Computed values

Within r²SCAN+rVV10, Cs2KTe3 [Cmcm] is found to have an electric field gradient V_zz at Cs of -4.67 ×10²¹ V/m², a Cs quadrupolar asymmetry parameter η_Q of 0.84, a size of the Cs NMR quadrupolar coupling C_Q of 0.387 MHz, a highest-frequency Cs NQR line of 0.077 MHz, an electric field gradient V_zz at K of -1.27 ×10²¹ V/m² and a K quadrupolar asymmetry parameter η_Q of 0.88. Within r2SCAN, MnCoSn₄ [I4/m] is found to have an electric field gradient V_zz at Co of 0.64 ×10²¹ V/m², a Co quadrupolar asymmetry parameter η_Q of 0.00, a size of the Co NMR quadrupolar coupling C_Q of 6.53 MHz, a highest-frequency Co NQR line of 1.40 MHz, an electric field gradient V_zz at Sn of -9.26 ×10²¹ V/m² and a Sn quadrupolar asymmetry parameter η_Q of 0.15. MgNi [Fd3̄m] was studied in r2SCAN, where its electric field gradient V_zz at Mg equals -1.18 ×10²¹ V/m², its Mg quadrupolar asymmetry parameter η_Q equals 1, its size of the Mg NMR quadrupolar coupling C_Q equals 5.67 MHz and its highest-frequency Mg NQR line equals 1.50 MHz. Within r2SCAN, Mn₂RhSe₄ [Cm] is found to have an electric field gradient V_zz at Rh of 2.22 ×10²¹ V/m² and a Rh quadrupolar asymmetry parameter η_Q of 0.49. Within r2SCAN, CoNiCu2 [R3m] is found to have an electric field gradient V_zz at Co of 2.08 ×10²¹ V/m², a Co quadrupolar asymmetry parameter η_Q of 0.00, a size of the Co NMR quadrupolar coupling C_Q of 21.1 MHz, a highest-frequency Co NQR line of 4.52 MHz, an electric field gradient V_zz at Ni of -0.11 ×10²¹ V/m² and a Ni quadrupolar asymmetry parameter η_Q of 0.00. Within r2SCAN, ScPd₄Cu [Cmmm] is found to have an electric field gradient V_zz at Sc of -0.37 ×10²¹ V/m², a Sc quadrupolar asymmetry parameter η_Q of 0.98, a size of the Sc NMR quadrupolar coupling C_Q of 1.98 MHz, a highest-frequency Sc NQR line of 0.381 MHz, an electric field gradient V_zz at Cu of -3.25 ×10²¹ V/m² and a Cu quadrupolar asymmetry parameter η_Q of 0.11. Within r2SCAN, MnCoAlSi [Pmmm] is found to have an electric field gradient V_zz at Si of -2.69 ×10²¹ V/m² and a Si quadrupolar asymmetry parameter η_Q of 0.03. Mg₈RhIr₂ [Immm] was studied in r2SCAN, where its electric field gradient V_zz at Rh equals -1.31 ×10²¹ V/m². Within r2SCAN, LiTbCu₂P₂ [P3̄m1] is found to have an electric field gradient V_zz at Li of 0.02 ×10²¹ V/m², an electric field gradient V_zz at Cu of 3.67 ×10²¹ V/m², a Cu quadrupolar asymmetry parameter η_Q of 0.00, a size of the Cu NMR quadrupolar coupling C_Q of 19.5 MHz, a highest-frequency Cu NQR line of 9.76 MHz and an electric field gradient V_zz at P of -0.16 ×10²¹ V/m². Y₅Ru₂Rh [I4/mcm] was studied in r2SCAN, where its electric field gradient V_zz at Ru equals 0.78 ×10²¹ V/m², its Ru quadrupolar asymmetry parameter η_Q equals 0.01, its size of the Ru NMR quadrupolar coupling C_Q equals 8.62 MHz, its highest-frequency Ru NQR line equals 2.59 MHz, its electric field gradient V_zz at Rh equals -5.78 ×10²¹ V/m² and its Rh quadrupolar asymmetry parameter η_Q equals 0.00. C₅H₆O₄Zn [P2/c] was studied in r²SCAN+rVV10, where its electric field gradient V_zz at Zn equals 3.57 ×10²¹ V/m², its Zn quadrupolar asymmetry parameter η_Q equals 0.25, its size of the Zn NMR quadrupolar coupling C_Q equals 10.5 MHz and its highest-frequency Zn NQR line equals 3.12 MHz. AgGa₂AsSe₂ [I4̄m2] was studied in r²SCAN+rVV10, where its electric field gradient V_zz at Ag equals -6.35 ×10²¹ V/m², its Ag quadrupolar asymmetry parameter η_Q equals 0.00, its electric field gradient V_zz at Ga equals -3.17 ×10²¹ V/m², its Ga quadrupolar asymmetry parameter η_Q equals 0.53, its size of the Ga NMR quadrupolar coupling C_Q equals 13.1 MHz and its highest-frequency Ga NQR line equals 6.86 MHz. Sr₂CaBiN [P4/mmm] was studied in r²SCAN+rVV10, where its electric field gradient V_zz at N equals 0.67 ×10²¹ V/m², its N quadrupolar asymmetry parameter η_Q equals 0.00, its size of the N NMR quadrupolar coupling C_Q equals 0.329 MHz and its highest-frequency N NQR line equals 0.247 MHz. Within r2SCAN, Ag₂CuGeSe₄ [I4̄] is found to have an electric field gradient V_zz at Cu of -0.79 ×10²¹ V/m², a Cu quadrupolar asymmetry parameter η_Q of 0.00, a size of the Cu NMR quadrupolar coupling C_Q of 4.21 MHz, a highest-frequency Cu NQR line of 2.11 MHz, an electric field gradient V_zz at Ge of -0.01 ×10²¹ V/m² and an electric field gradient V_zz at Se of 27.9 ×10²¹ V/m². KTcCl₃ [C2/c] was studied in r²SCAN+rVV10, where its electric field gradient V_zz at K equals 1.23 ×10²¹ V/m², its K quadrupolar asymmetry parameter η_Q equals 1, its size of the K NMR quadrupolar coupling C_Q equals 1.79 MHz, its highest-frequency K NQR line equals 1.03 MHz, its electric field gradient V_zz at Tc equals 38.1 ×10²¹ V/m² and its Tc quadrupolar asymmetry parameter η_Q equals 0.03. Within r2SCAN, ZrFe₄Ga₈ [I4/mmm] is found to have an electric field gradient V_zz at Zr of 2.30 ×10²¹ V/m², a Zr quadrupolar asymmetry parameter η_Q of 0.55, a size of the Zr NMR quadrupolar coupling C_Q of 9.78 MHz, a highest-frequency Zr NQR line of 2.78 MHz, an electric field gradient V_zz at Fe of -2.31 ×10²¹ V/m² and a Fe quadrupolar asymmetry parameter η_Q of 0.98. Within r2SCAN, Ag₂Bi [Fd3̄m] is found to have an electric field gradient V_zz at Ag of -10.6 ×10²¹ V/m², an Ag quadrupolar asymmetry parameter η_Q of 0.00 and an electric field gradient V_zz at Bi of 0.00 ×10²¹ V/m². Within r2SCAN, EuSn(PO4)2 [C2/m] is found to have an electric field gradient V_zz at P of -3.13 ×10²¹ V/m² and a P quadrupolar asymmetry parameter η_Q of 0.01. Within r2SCAN, LaRhGa₄Ge₂ [P4/mmm] is found to have an electric field gradient V_zz at Ga of 9.42 ×10²¹ V/m², a Ga quadrupolar asymmetry parameter η_Q of 0.56, a size of the Ga NMR quadrupolar coupling C_Q of 38.9 MHz, a highest-frequency Ga NQR line of 20.5 MHz, an electric field gradient V_zz at Ge of 0.75 ×10²¹ V/m² and a Ge quadrupolar asymmetry parameter η_Q of 0.00. Ba₃CeTh₂N₆ [C2/m] was studied in r2SCAN, where its electric field gradient V_zz at Th equals 42.7 ×10²¹ V/m², its Th quadrupolar asymmetry parameter η_Q equals 0.00, its size of the Th NMR quadrupolar coupling C_Q equals 3208 MHz and its highest-frequency Th NQR line equals 962 MHz. SrZr(AsO₄)₂ [P3̄m1] was studied in r2SCAN, where its electric field gradient V_zz at Sr equals -6.40 ×10²¹ V/m², its Sr quadrupolar asymmetry parameter η_Q equals 0.00, its size of the Sr NMR quadrupolar coupling C_Q equals 47.2 MHz, its highest-frequency Sr NQR line equals 7.87 MHz, its electric field gradient V_zz at Zr equals -5.09 ×10²¹ V/m² and its Zr quadrupolar asymmetry parameter η_Q equals 0.00. Within r²SCAN+U+rVV10, RbPbMnCl₅ [C2/c] is found to have an electric field gradient V_zz at Rb of 4.43 ×10²¹ V/m², a Rb quadrupolar asymmetry parameter η_Q of 0.25, a size of the Rb NMR quadrupolar coupling C_Q of 14.3 MHz, a highest-frequency Rb NQR line of 7.22 MHz, an electric field gradient V_zz at Pb of -20.9 ×10²¹ V/m² and a Pb quadrupolar asymmetry parameter η_Q of 0.11. Within r2SCAN, TiCu₄ZnAl₂ [P4/mmm] is found to have an electric field gradient V_zz at Ti of -0.22 ×10²¹ V/m², a Ti quadrupolar asymmetry parameter η_Q of 0.00, a size of the Ti NMR quadrupolar coupling C_Q of 1.32 MHz, a highest-frequency Ti NQR line of 0.283 MHz, an electric field gradient V_zz at Cu of -1.24 ×10²¹ V/m² and a Cu quadrupolar asymmetry parameter η_Q of 0.02. C₂₆H₂₂N₄O₁₀Zn₂ [P1̄] was studied in r²SCAN+rVV10, where its electric field gradient V_zz at Zn equals -5.06 ×10²¹ V/m², its Zn quadrupolar asymmetry parameter η_Q equals 0.33, its size of the Zn NMR quadrupolar coupling C_Q equals 14.9 MHz and its highest-frequency Zn NQR line equals 4.39 MHz.